Calculated properties

At the rev-vdW-DF2 level, tetragonal PtS (P4₂/mmc) (under uniaxial strain of -1% in the [100] direction) shows an E_strain of 0.873 meV atom⁻¹ and a uniaxial stress (tension positive) of -1.470 GPa.